DFT results

BiGaIn3 in P21/m, no. 11 by r2SCAN+rVV10 => ratio of absorption cross-section to particle volume for a small sphere suspended in water at wavelengths of 400 to 700 nm 6.4 μm²/μm³, ratio of absorption cross-section to particle volume for a small sphere suspended in water at wavelengths of 700 to 1350 nm 2.0 μm²/μm³
ordered Hf1.5Zr0.5Rh in P4/mmm, no. 123 by r2SCAN meta-GGA => ratio of absorption cross-section to particle volume for a small sphere suspended in water at wavelengths of 400 to 700 nm 19 μm²/μm³, ratio of absorption cross-section to particle volume for a small sphere suspended in water at wavelengths of 700 to 1350 nm 4.2 μm²/μm³
Ag5CaSn2 in Immm, no. 71 by r2SCAN meta-GGA => ratio of absorption cross-section to particle volume for a small sphere suspended in water at wavelengths of 400 to 700 nm 25 μm²/μm³, ratio of absorption cross-section to particle volume for a small sphere suspended in water at wavelengths of 700 to 1350 nm 5.4 μm²/μm³
Ir4Rh5 in I4/mmm, no. 139 by r2SCAN meta-GGA => ratio of absorption cross-section to particle volume for a small sphere suspended in water at wavelengths of 400 to 700 nm 6.4 μm²/μm³, ratio of absorption cross-section to particle volume for a small sphere suspended in water at wavelengths of 700 to 1350 nm 1.6 μm²/μm³
Ni6TaZn5 in Cmmm, no. 65 by r2SCAN meta-GGA => ratio of absorption cross-section to particle volume for a small sphere suspended in water at wavelengths of 400 to 700 nm 13 μm²/μm³, ratio of absorption cross-section to particle volume for a small sphere suspended in water at wavelengths of 700 to 1350 nm 3.8 μm²/μm³
AlCo3Ge3Ni in R3, no. 146 by r2SCAN meta-GGA => ratio of absorption cross-section to particle volume for a small sphere suspended in water at wavelengths of 400 to 700 nm 12 μm²/μm³, ratio of absorption cross-section to particle volume for a small sphere suspended in water at wavelengths of 700 to 1350 nm 3.9 μm²/μm³
Cu11Zn in P2/m, no. 10 by r2SCAN meta-GGA => ratio of absorption cross-section to particle volume for a small sphere suspended in water at wavelengths of 400 to 700 nm 28 μm²/μm³, ratio of absorption cross-section to particle volume for a small sphere suspended in water at wavelengths of 700 to 1350 nm 0.82 μm²/μm³
Co2GaNb2 in P4/mbm, no. 127 by r2SCAN meta-GGA => ratio of absorption cross-section to particle volume for a small sphere suspended in water at wavelengths of 400 to 700 nm 8.7 μm²/μm³, ratio of absorption cross-section to particle volume for a small sphere suspended in water at wavelengths of 700 to 1350 nm 3.2 μm²/μm³
Ca2Zn4InGa3 in P-4m2 by r2SCAN meta-GGA => ratio of absorption cross-section to particle volume for a small sphere suspended in water at wavelengths of 400 to 700 nm 13 μm²/μm³, ratio of absorption cross-section to particle volume for a small sphere suspended in water at wavelengths of 700 to 1350 nm 7.5 μm²/μm³
RuSc2Zn3 in R-3m, no. 166 by r2SCAN meta-GGA => ratio of absorption cross-section to particle volume for a small sphere suspended in water at wavelengths of 400 to 700 nm 15 μm²/μm³, ratio of absorption cross-section to particle volume for a small sphere suspended in water at wavelengths of 700 to 1350 nm 6.2 μm²/μm³
Pd3Pt2Zn2 in C2/m, no. 12 by r2SCAN meta-GGA => ratio of absorption cross-section to particle volume for a small sphere suspended in water at wavelengths of 400 to 700 nm 17 μm²/μm³, ratio of absorption cross-section to particle volume for a small sphere suspended in water at wavelengths of 700 to 1350 nm 3.9 μm²/μm³
As2MnSr in P4/nmm, no. 129 by r2SCAN meta-GGA => ratio of absorption cross-section to particle volume for a small sphere suspended in water at wavelengths of 400 to 700 nm 20 μm²/μm³, ratio of absorption cross-section to particle volume for a small sphere suspended in water at wavelengths of 700 to 1350 nm 9.1 μm²/μm³
PrScGe in I4/mmm by r2SCAN meta-GGA => ratio of absorption cross-section to particle volume for a small sphere suspended in water at wavelengths of 400 to 700 nm 16 μm²/μm³, ratio of absorption cross-section to particle volume for a small sphere suspended in water at wavelengths of 700 to 1350 nm 4.4 μm²/μm³
Au3BiSr2 in Fmmm, no. 69 by r2SCAN meta-GGA => ratio of absorption cross-section to particle volume for a small sphere suspended in water at wavelengths of 400 to 700 nm 21 μm²/μm³, ratio of absorption cross-section to particle volume for a small sphere suspended in water at wavelengths of 700 to 1350 nm 4.6 μm²/μm³
Au5GaSb in P4/mmm, no. 123 by r2SCAN meta-GGA => ratio of absorption cross-section to particle volume for a small sphere suspended in water at wavelengths of 400 to 700 nm 19 μm²/μm³, ratio of absorption cross-section to particle volume for a small sphere suspended in water at wavelengths of 700 to 1350 nm 2.3 μm²/μm³
PrMgPt in P-62m by r2SCAN meta-GGA => ratio of absorption cross-section to particle volume for a small sphere suspended in water at wavelengths of 400 to 700 nm 23 μm²/μm³, ratio of absorption cross-section to particle volume for a small sphere suspended in water at wavelengths of 700 to 1350 nm 6.2 μm²/μm³